compound	symmetry	system	theory	lattice thermal conductivity within one 100 nm grain (a) [W/(m K)]	lattice thermal conductivity within one 100 nm grain (b) [W/(m K)]	lattice thermal conductivity within one 100 nm grain (c) [W/(m K)]
BaSrCa2Se4	P2/m	at 600 K	r²SCAN+rVV10	1.9	2.1	1.8